r2SCAN meta-GGA predicts that Ca2Co12P7 (space group P-6) has a net moment of 7.54 μB/formula unit.
r2SCAN meta-GGA predicts that GeSiSb₂As₂ (space group Pnma, #62) has a total spin moment of 0.00 μB/formula unit.
r²SCAN+rVV10 predicts that Li₆Mg₅In₄Cl₂₀ (space group I4/mmm, #139) has a total spin moment of 0.00 μB/formula unit.
r²SCAN+rVV10 predicts that K₂AcPaTe₄ (space group P2/m, #10) has a net moment per formula unit of 2.0 μB.
DFT-LDA gives L21 FeCo₂Si a total magnetization per formula unit of 4.87 μ_B.
r2SCAN meta-GGA gives τ-MnAl (remark: other calculations of this phase find no net moment) a net magnetic moment of 2.71 μB/formula unit.
r²SCAN+rVV10 gives Ca₂Pb (space group Pnma, #62) a total spin moment per formula unit of 0.00 μB.
r²SCAN+rVV10 predicts that B4ON3F (space group Cm) has a net magnetic moment of 0.00 μB/formula unit.
MGGAC predicts that Co₇Pd₂ (space group P6̄2m, #189) (remark: another spin order may be lower) has a total spin moment of 13.74 μB per formula unit.
r2SCAN meta-GGA predicts that BaLu₃ZrN₅ (space group P2₁/m, #11) has a magnetic moment of 0.00 μB/formula unit.
r2SCAN meta-GGA predicts that KLaHf2O6 (space group I-42m) has a total spin moment of 0.00 μB per formula unit.
HSE06 hybrid DFT predicts that Cs₂ThF₆ (space group P3̄m1, #164) has a magnetic moment per formula unit of 0.00 μB.
r2SCAN meta-GGA gives FeIr (space group R-3m) a total spin moment of 0.00 μB/formula unit.
r²SCAN+D4 gives SbOCl (space group P4/nmm, #129) a total spin moment per formula unit of 0.00 μB.
DFT (PBE) gives Lu5Fe19C6 (space group P6/mmm) (remark: another spin order may be lower) a magnetic moment of 27.39 μB/formula unit.
r2SCAN meta-GGA predicts that CsSc₃Te₄ (space group P3̄m1, #164) has a magnetic moment of 0.00 μB/formula unit.